Compound; Space group; Method; Result
pyrochlore yttrium dititanate; Fd-3m, No. 227; r²SCAN+rVV10; "unit cell volume 1022 Å³; number of formula units Z 8; volume per atom 11.61 Å³"
Na3GdMn2O6; P-1, No. 2; r²SCAN+U+rVV10; unit cell volume (Z = 1) 143.8 Å³
SrFe2P2; I4/mmm, No. 139; DFT-PBEsol; unit cell volume (10 atoms) 158.6 Å³
HfGeSi2Se8; P3m1; DFT (r2SCAN); unit cell volume (12 atoms) 588.0 Å³
Zr4AuInN2; P-6m2, No. 187; r²SCAN+SOC; "unit cell volume (Z = 1) 135.8 Å³; volume per atom 16.97 Å³"
TaSi3C4; P3m1, No. 156; DFT (r2SCAN); unit cell volume (Z = 2) 180.9 Å³
MgAuIn; P-62m, No. 189; DFT (r2SCAN); "unit cell volume (Z = 3) 183.6 Å³; volume per atom 20.40 Å³"
AgS; I41/acd, No. 142; DFT-PBEsol; unit cell volume (32 atoms) 592.2 Å³
SrAl2HfO6; P4/mmm, No. 123; PET-OMAD-S (machine-learned potential); unit cell volume (Z = 1) 99.21 Å³
In3NP2; P3m1; SevenNet-l3i5 (machine-learned potential); unit cell volume (Z = 1) 134.0 Å³
Ba7Zr6TiO21; R-3, No. 148; DFT (r2SCAN); "unit cell volume (hexagonal axes) 1528 Å³; number of atoms in the cell 105"
HfTiO4; P21/m; DFT-PBEsol; unit cell volume (12 atoms) 220.4 Å³
Cd5HgS4Te2; P3m1, No. 156; vdW-DF3-opt1; unit cell volume (Z = 1) 335.4 Å³
Sb2AlP2As; I-4m2, No. 119; MACE-MPA-0 (machine-learned potential); unit cell volume (12 atoms) 325.0 Å³
Ta3Mo5; P4/mmm; DFT-PBEsol; "unit cell volume 128.7 Å³; number of formula units Z 1"
AgAuCd2As2; R3m, No. 160; DFT-PBE; "unit cell volume (hexagonal axes) 402.3 Å³; number of formula units Z 3"